Calculations on sodium bifluoride [R-3m, No. 166] with r²SCAN yield a hull distance of 0.0 meV atom⁻¹, an energy of cohesion of 3.68 eV/atom and a ρ of 2.21 g cm⁻³. As measured, it has a density of 2.14 g/cm³.
With HSE06, with r²SCAN's spin-orbit correction, we obtain for SrAl2C2 [P-3m1, No. 164] (wavelength: 405, thickness: 400, diameter: 20, bias: 0.8, gap: HSE06, bands: semilocal) a calculated photodiode Eg of 1.12 eV.
With r²SCAN+rVV10, we obtain for C22H14Br2F4N6O2Zn [C2, No. 5] a conduction-band effective mass of 8.00 m_0.
Calculations on a Sr3Ti2O7(001)/GaAs(110) junction, coincidence cell 2 with r²SCAN+rVV10 yield a work of separation (WoS) of 0.717 J m⁻², a shortest interfacial contact distance of 1.90 Å and an interfacial dipole energy of -3.05 eV.
With HSE06, we obtain for C10H9F3N2O [P21, No. 4] a calculated minimum direct band gap of 3.87 eV and a calculated Eg (with SOC) of 3.86 eV.
With r²SCAN, we obtain for MgZr2C [R-3m] a DOS(EF) of 0.36 per eV per atom.
With r²SCAN+SOC, we obtain for positive charge carriers (holes) in Ba3Tb2O5Cl2 [I4/mmm, No. 139] a S (300 K, doping 1e+18 cm⁻³) of 554 uV/K, a S (300 K, doping 1e+19 cm⁻³) of 357 uV/K, a S (300 K, doping 1e+20 cm⁻³) of 174 uV/K and a S (300 K, doping 1e+21 cm⁻³) of 63 uV/K.
Calculations on YLuC3N6 [R3] (on the lattice of LuScC3N6) with DD-RSH-CAM yield a calculated Eg of 6.14 eV.
With r²SCAN, we obtain for SrPtAl2 [R3m] (remark: doubtful) a ρλ figure of merit for c-axis transport of 16.53 10⁻¹⁶ Ω m².
With HSE06+SOC, we obtain for electrons in HgZn3O4 [Pmn21] a S (300 K, doping 1e+18 cm⁻³) of -282 uV/K, a S (300 K, doping 1e+19 cm⁻³) of -113 uV/K and a S (300 K, doping 1e+20 cm⁻³) of -31 uV/K.
With r²SCAN, we obtain for Ag2HgGeS4 [Pmn21] (on the lattice of Ag2HgGeSe4) a mean nearest-neighbor separation of 2.420 Å and an average distance from the S site to its 4 nearest neighbors of 2.597 Å.
Calculations on C11H15N3O4S [P-1, No. 2] with HSE06 yield a calculated minimum direct band gap of 3.33 eV and a calculated Eg (with SOC) of 3.31 eV.
With r²SCAN, we obtain for a (011)-oriented orthorhombic cadmium diphosphide surface (remark: may be polar) a surface formation energy of 0.67 J m⁻².
With r²SCAN, we obtain for a neutral Mn vacancy in Mn5ON4 [Immm] (site 4i at 0 0 0.39, Mn-rich) a defect formation energy of 1.28 eV.
Calculations on a Ce dopant on a La site in glassy LaO (atomic ratio La:O = 40:60) with HSE06 (remark: this method failed its lab check; a learned potential made the glass) yield a CTL standard deviation across sites, (+1/0), relative to E_VBM of 0.14 eV.
With r²SCAN+SOC, we obtain for PtSiSb [Pbca, No. 61] (remark: The undoped crystal's own electrons and holes change the coefficient by 10 μV/K or more up to 10¹⁸ per cm³ at 300 K, up to 10¹⁹ at 600 K and up to 10²⁰ at 900 K, and the second set's often at heavier doping and lower temperature too. Those values hang on the gap, and on giving electrons and holes the same relaxation time. HSE06 gives these bands a gap of 0.40 eV) a thermoelectric power of the undoped crystal at 300 K of 249 uV/K, a thermoelectric power of the undoped crystal at 600 K of 163 uV/K and a thermoelectric power of the undoped crystal at 900 K of 112 uV/K.
Calculations on C14H14O7Zn [P21] with r²SCAN+rVV10 yield a mean net atomic charge of Zn from Bader analysis of 1.41 e, a mean net atomic charge of H from Bader analysis of 0.23 e, a mean net atomic charge of C from Bader analysis of 0.29 e and a mean net atomic charge of O from Bader analysis of -1.25 e.
Calculations on Si vacancy in BaSnSi3O9 [P-6c2] (in the growth that favours it most) with r²SCAN with HSE06 band edges yield a defect formation energy at the valence band maximum (q = +2) of 3.05 eV, a defect formation energy at the valence band maximum (q = +1) of 4.60 eV, a defect formation energy at the valence band maximum (q = 0) of 6.26 eV, a defect formation energy at the valence band maximum (q = -1) of 8.79 eV, a defect formation energy at the valence band maximum (q = -2) of 11.88 eV and a defect formation energy at the valence band maximum (q = -3) of 16.34 eV.
Calculations on W2RhC [P63/mmc] with MACE-MPA-0 (machine-learned potential) yield a bulk modulus B0 of 244 GPa.
With r²SCAN+rVV10, we obtain for C16H12Cl4N2O2 [C2/c, No. 15] an electric field gradient (EFG) Vzz at oxygen nuclei of -14.0 ×10²¹ V/m², an EFG asymmetry (O) of 0.56, an abs(CQ) for O of 8.65 MHz, a highest nuclear quadrupole resonance frequency of oxygen of 2.46 MHz, an electric field gradient (EFG) Vzz at nitrogen nuclei of 3.35 ×10²¹ V/m² and an EFG asymmetry (N) of 0.96.
Calculations on C22H24CuN14O6 [P-1] with r²SCAN+rVV10 yield a shortest O–H distance of 0.97 Å, a shortest C–H distance of 1.08 Å, a shortest C–O distance of 1.25 Å, a shortest C–N distance of 1.31 Å and a shortest Cu–O distance of 1.96 Å.
Calculations on Cu2InGaTe4 [I-42m] with r²SCAN+rVV10 yield a 1D u_rms(Cu) at 0 K of 0.052 Å, a 1D u_rms(In) at 0 K of 0.042 Å, a 1D u_rms(Ga) at 0 K of 0.045 Å and a 1D u_rms(Te) at 0 K of 0.039 Å.
With HSE06, we obtain for Cs3Ba2PaS6 [C2/m, No. 12] a calculated minimum direct band gap of 3.38 eV, a calculated Eg (with SOC) of 3.27 eV and a calculated Eg^dir (with SOC) of 3.28 eV.
Calculations on Ba6RhI3Br2 [C2/m, No. 12] with r²SCAN+rVV10 yield a mean net atomic charge of Ba from Bader analysis of 1.18 e, a mean net atomic charge of Rh from Bader analysis of -2.46 e, a mean net atomic charge of I from Bader analysis of -0.92 e and a mean net atomic charge of Br from Bader analysis of -0.93 e.
With r²SCAN with HSE06 band edges, we obtain for a N dopant on a Se site in La2Ag2O2TeSe [P4mm, No. 99] (remark: further charges may be stable) a number of unpaired electrons in the 0 charge state of 1 and a number of unpaired electrons in the -1 charge state of 0.00.
With r²SCAN, we obtain for Rh2CrGa [P4/mmm, No. 123] an ε′(633 nm) of 2.9 and an ε2 at 633 nm of 21.
Calculations on Ca3Ag2Zn [P4/mmm] with r²SCAN yield an unscreened Drude ħω_p of 5.94 eV, a lowest bare plasma energy over all polarisations of 5.85 eV, a position of the lowest plasmon resonance of 10.48 eV, a LSPR quality factor −ε′/ε″ (λ = 633 nm) of 1.3, a solar absorptance at zero transmittance of 28 % and a visible transmittance T_vis at a film thickness of 10 nm of 55 %.
Calculations on Ti5Mo2Rh [Pbam, No. 55] with r²SCAN yield an electric field gradient (EFG) Vzz at molybdenum nuclei of 3.48 ×10²¹ V/m², an EFG asymmetry (Mo) of 0.94, an abs(CQ) for Mo of 1.85 MHz, a highest nuclear quadrupole resonance frequency of molybdenum of 0.494 MHz, an electric field gradient (EFG) Vzz at rhodium nuclei of -2.44 ×10²¹ V/m² and an EFG asymmetry (Rh) of 0.83.
With r²SCAN, we obtain for TaNb2In [P4/mmm, No. 123] a N(EF) with SOC of 0.53 per eV per atom.
With PBEsol, we obtain for InAl3PSb3 [R3m] an E_f of -0.16 eV/atom.
With rev-vdW-DF2, we obtain for VReSe3Te [Pm, No. 6] (-1% biaxial strain in the (001) plane) a calculated Eg of 0.00 eV.
Calculations on La2O3(0001) covered by La(111) with r²SCAN+rVV10 (remark: this method failed a lab check: a work of adhesion's change between two substrates) yield an interfacial cleavage energy of 1.26 J m⁻², a work of adhesion (limited to the metal's work of cohesion) of 1.26 J m⁻² and a Young's contact angle of 61 degrees.